Simulation summary

Crystal & Space group & System & Theory & Remark & Electron effective mass m* [mₑ] \\
\hline
AgF$_{3}$ & P6$_{1}$22 & - & r²SCAN & - & 1.60 \\
CaIn$_{2}$S$_{4}$ & Cccm & - & LDA & - & 0.25 \\
ordered Sc$_{0.5}$Al$_{0.5}$N & R3m & - & PBEsol & doubtful & 1.70 \\
ZnVMoO$_{4}$ & C2/c & - & r2SCAN+U & - & 2.80 \\
CdSnCl4 & P2/m & - & r2SCAN+rVV10 & - & 0.70 \\
Ca$_{3}$Al$_{3}$Ge$_{2}$NbO$_{14}$ & P321 & - & TASK & doubtful & 3.38 \\
C$_{8}$H$_{8}$O$_{2}$Se$_{2}$ & P$\bar{1}$ & - & HSE06+D3 & - & 3.47 \\
ordered ZnSe$_{0.5}$Te$_{0.5}$ & Pmc2$_{1}$ & - & LDA & - & 0.08 \\
C$_{28}$H$_{26}$Cl$_{6}$N$_{4}$Pt & P$\bar{1}$ & - & r2SCAN+rVV10 & - & 29.00 \\
PbZn$_{2}$O$_{3}$ & Immm & at p = 10 GPa & PBEsol & - & 0.95 \\
ZnTiN2 & I-42d & - & r²SCAN & - & 0.75 \\
Sr2AuSbO6 & C2/m & - & HSEsol & - & 2.82 \\
Ba$_{3}$(AsO$_{4}$)$_{2}$ & R$\bar{3}$m & - & HSE06 with spin-orbit coupling where it matters, over all directions & - & 0.41 \\
NiCrO$_{4}$ & C2/m & - & r2SCAN+U & - & 5.10 \\
In3GaSe2S2 & Cm & - & optB88-vdW & - & 0.26 \\
NaAgHgCl$_{4}$ & Imma & - & r2SCAN+rVV10 & - & 0.35 \\
ZnScTlSSe$_{3}$ & P1 & - & PBEsol & - & 0.48 \\
La$_{2}$Se$_{3}$ & Pnma & - & r2SCAN+rVV10 & - & 0.57 \\
Sr$_{2}$ErPaBi$_{4}$ & P2/m & - & r2SCAN+rVV10 & - & 3.00 \\
C$_{4}$H$_{3}$P$_{3}$ & Pc & - & r2SCAN+D4 & - & 0.90 \\
C$_{11}$H$_{13}$BrO$_{3}$ & C2 & - & r2SCAN+rVV10 & - & 5.20 \\
Yb$_{3}$AgO$_{6}$ & P$\bar{1}$ & - & r²SCAN & - & 35.00 \\
Cs3 Mo2 O8 Rb1 & P-3m1, trigonal & - & r²SCAN & - & 3.30 \\
Rb3(B12H12)I & R-3m & - & r²SCAN & - & 0.43 \\